First-principles data

PBEsol+DMFT predicts that CrIr3 [Pmmn] has an electronic specific-heat coefficient γ of 10.396 mJ/(mol K²).
r2SCAN+rVV10 predicts that Ta2PtSe2S4 [C2/m] has a formation energy relative to the convex hull of 36 meV atom⁻¹, a cohesion energy of 5.42 eV per atom, an electronic DOS g(E_F) of 0.12 per eV per atom, a γ_band of 2.52 mJ/(mol K²), a ρ of 7.64 g/cm3 and a spin-orbit-corrected formation energy per atom of -0.908 eV per atom.
r2SCAN+rVV10 predicts that ordered Hg0.8Zn0.2Te [R3m] has a formation energy relative to the convex hull of 14 meV atom⁻¹, a cohesion energy of 1.94 eV per atom, an electronic DOS g(E_F) of 0.003 per eV per atom, a γ_band of 0.012 mJ/(mol K²), a ρ of 7.49 g/cm3 and a spin-orbit-corrected formation energy per atom of -0.236 eV per atom.
PBEsol+DMFT gives Ruddlesden–Popper Sr3V2O7 (ε_[100] = +1.2%, uniaxial) an electronic specific-heat coefficient γ of 19.98 mJ/(mol K²).
r²SCAN gives La2RhGa2 [C2/m] a formation energy relative to the convex hull of 51 meV atom⁻¹, a cohesion energy of 4.57 eV per atom, an electronic DOS g(E_F) of 0.73 per eV per atom, a γ_band of 8.60 mJ/(mol K²) and a ρ of 6.98 g/cm3.
PBEsol+DMFT gives A15 V3Pt [Pm-3n] an electronic specific-heat coefficient γ of 19.524 mJ/(mol K²).
r2SCAN+U predicts that Rb2KCrF6 [I4/m] has a vibrational entropy at 50 K of 47 J/(mol K), a vibrational entropy at 100 K of 120 J/(mol K), a vibrational entropy at 200 K of 235 J/(mol K), a vibrational entropy at 298 K of 319 J/(mol K), a vibrational entropy at 600 K of 481 J/(mol K) and a vibrational entropy at 1000 K of 606 J/(mol K).
r²SCAN gives Mg11In13 [Cmmm] a formation energy relative to the convex hull of 5 meV atom⁻¹, a cohesion energy of 2.21 eV per atom, an electronic DOS g(E_F) of 0.36 per eV per atom, a γ_band of 20.4 mJ/(mol K²) and a ρ of 5.29 g/cm3.
r²SCAN predicts that Mg4SeTe3 [Cmmm] has a frequency of the lowest Γ-point optical mode (negative values denote imaginary frequencies) of 44.27 1/cm, an average linear CTE at 300 K of 21.13 ppm/°C, a macroscopic Grüneisen parameter at 300 K of 2.127, an isobaric heat capacity at 300 K of 199.20 J/(mol K) and a standard entropy at 298.15 K of 306.16 J/(mol K).
r²SCAN predicts that MnZrSe3 [C2/m] has a vibrational entropy at 50 K of 29.5 J/(mol K), a vibrational entropy at 100 K of 79.5 J/(mol K), a vibrational entropy at 200 K of 152.0 J/(mol K), a vibrational entropy at 298 K of 199.0 J/(mol K), a vibrational entropy at 600 K of 284.5 J/(mol K) and a vibrational entropy at 1000 K of 347.5 J/(mol K).
PBEsol+DMFT gives Ti2GeN [P63/mmc] an electronic specific-heat coefficient γ of 5.776 mJ/(mol K²).
PBEsol+DMFT predicts that CdRhNiSn [F-43m] has an electronic specific-heat coefficient γ of 6.636 mJ/(mol K²).
PBEsol+DMFT gives a (100) slab of Pt2Pd2Ni5 [C2/m] (5.2-Å-thick slab) an electronic specific-heat coefficient γ of 205.29 mJ/(mol K²).
r²SCAN gives MoCrAs3 [C2/m] a formation energy relative to the convex hull of 88 meV atom⁻¹, a cohesion energy of 3.78 eV per atom, an electronic DOS g(E_F) of 0.45 per eV per atom, a γ_band of 5.30 mJ/(mol K²) and a ρ of 7.25 g/cm3.
PBEsol predicts that Ca2PI [R-3m] has a frequency of the lowest Γ-point optical mode (negative values denote imaginary frequencies) of 70.57 1/cm, an average linear CTE at 300 K of 18.36 ppm/°C, a linear thermal expansivity normal to the c-axis at 300 K of 15.85 ppm/°C, a linear thermal expansion coefficient parallel to the c axis at 300 K of 23.36 ppm/°C, a macroscopic Grüneisen parameter at 300 K of 1.466 and an isobaric heat capacity at 300 K of 96.48 J/(mol K).
r²SCAN gives Cu4Zn5Si [C2/m] a formation energy relative to the convex hull of 89 meV atom⁻¹, a cohesion energy of 2.78 eV per atom, an electronic DOS g(E_F) of 0.26 per eV per atom, a γ_band of 6.2 mJ/(mol K²) and a ρ of 7.49 g/cm3.
r²SCAN predicts that PdIrSbO6 [P-31c] has a formation energy relative to the convex hull of 98 meV atom⁻¹, a cohesion energy of 4.34 eV per atom, an electronic DOS g(E_F) of 0.24 per eV per atom, a γ_band of 5.04 mJ/(mol K²), a ρ of 8.23 g/cm3 and a spin-orbit-corrected formation energy per atom of -0.928 eV per atom.
r2SCAN, quasi-harmonic to first order, at constant pressure, with the electrons' part, if any gives SrV4O10 [P-1] a r2SCAN isobaric heat capacity at 300 K of 278 J/(mol K).
r²SCAN gives SrZnIn2Sn [I4mm] a formation energy relative to the convex hull of 10 meV atom⁻¹, a cohesion energy of 2.67 eV per atom, an electronic DOS g(E_F) of 0.21 per eV per atom, a γ_band of 2.55 mJ/(mol K²), a ρ of 6.26 g/cm3 and a spin-orbit-corrected formation energy per atom of -0.403 eV per atom.
r²SCAN predicts that Y5Ni2Bi [I4/mcm] has an isochoric molar heat capacity at 50 K of 96.0 J/(mol K), an isochoric molar heat capacity at 100 K of 160.8 J/(mol K), an isochoric molar heat capacity at 200 K of 188.8 J/(mol K), an isochoric molar heat capacity at 298 K of 194.4 J/(mol K), an isochoric molar heat capacity at 600 K of 198.4 J/(mol K) and an isochoric molar heat capacity at 1000 K of 199.2 J/(mol K).
PBEsol+DMFT gives HfTiTaSn [P4mm] an electronic specific-heat coefficient γ of 6.536 mJ/(mol K²).
r2SCAN+rVV10 gives amorphous Ge9As5Sb5Se81 (remark: a learned potential made the glass) a vibrational entropy at 300 K of 5.20 k_B per atom and a zero-point energy of 25.4 meV atom⁻¹.
r2SCAN+rVV10 predicts that Ca6TeSe5 [C2/m] has a vibrational entropy at 50 K of 41 J/(mol K), a vibrational entropy at 100 K of 145 J/(mol K), a vibrational entropy at 200 K of 314 J/(mol K), a vibrational entropy at 298 K of 425 J/(mol K), a vibrational entropy at 600 K of 629 J/(mol K) and a vibrational entropy at 1000 K of 781 J/(mol K).
r2SCAN+rVV10 gives Ba3BPS7 [Pnma] a vibrational entropy at 50 K of 55 J/(mol K), a vibrational entropy at 100 K of 145 J/(mol K), a vibrational entropy at 200 K of 284 J/(mol K), a vibrational entropy at 298 K of 382 J/(mol K), a vibrational entropy at 600 K of 572 J/(mol K) and a vibrational entropy at 1000 K of 721 J/(mol K).
r²SCAN gives RhGa [P213] a formation energy relative to the convex hull of 67 meV atom⁻¹, a cohesion energy of 4.80 eV per atom, an electronic DOS g(E_F) of 0.21 per eV per atom, a γ_band of 0.98 mJ/(mol K²) and a ρ of 10.22 g/cm3.
r²SCAN gives Ag2ScZr2S6 [P-31m] a formation energy relative to the convex hull of 78 meV atom⁻¹, a cohesion energy of 4.98 eV per atom, an electronic DOS g(E_F) of 0.35 per eV per atom, a γ_band of 9.0 mJ/(mol K²) and a ρ of 4.64 g/cm3.
r²SCAN gives GdNi2Ga3 [P6/mmm] a formation energy relative to the convex hull of 8 meV atom⁻¹, a cohesion energy of 4.22 eV per atom, an electronic DOS g(E_F) of 0.48 per eV per atom, a γ_band of 6.84 mJ/(mol K²) and a ρ of 8.62 g/cm3.
first-order quasi-harmonic phonons in HSE06 (with r2SCAN's k-mesh correction) gives BaZnO2 [P3121] a coefficient of linear thermal expansion α_L at 300 K, averaged over directions (HSE06 hybrid functional) of 10.4 ppm/°C, a HSE06 mean CLTE, 300 K to 1000 K of 11.5 ppm/°C, a HSE06-calculated mean Grüneisen constant at 300 K of 1.31, a HSE06 thermal pressure coefficient at 300 K of 2.79 MPa/K, a Reuss bound on the bulk modulus at 300 K calculated with the HSE06 hybrid functional of 87.3 GPa and an isobaric molar heat capacity at 300 K using the HSE06 hybrid functional of 87.6 J/(mol K).
PBEsol+DMFT gives HfTiCo2Pd2In2 [P4/nmm] (periodic 2/2 multilayer) an electronic specific-heat coefficient γ of 35.872 mJ/(mol K²).
r2SCAN+rVV10 predicts that Ba2MnUTe6 [I4/m] has a formation energy relative to the convex hull of 108 meV atom⁻¹, a cohesion energy of 4.08 eV per atom, an electronic DOS g(E_F) of 0.21 per eV per atom, a γ_band of 5.0 mJ/(mol K²), a ρ of 6.36 g/cm3 and a spin-orbit-corrected formation energy per atom of -1.195 eV per atom.
r²SCAN gives Ga4TiO8 [C2/m] a vibrational entropy at 50 K of 9 J/(mol K), a vibrational entropy at 100 K of 46 J/(mol K), a vibrational entropy at 200 K of 136 J/(mol K), a vibrational entropy at 298 K of 221 J/(mol K), a vibrational entropy at 600 K of 411 J/(mol K) and a vibrational entropy at 1000 K of 567 J/(mol K).
r2SCAN+rVV10 predicts that ordered Hg0.5Cd0.5Te [Cm] has a vibrational entropy at 50 K of 27.8 J/(mol K), a vibrational entropy at 100 K of 52.8 J/(mol K), a vibrational entropy at 200 K of 84.0 J/(mol K), a vibrational entropy at 298 K of 103.4 J/(mol K), a vibrational entropy at 600 K of 137.8 J/(mol K) and a vibrational entropy at 1000 K of 163.2 J/(mol K).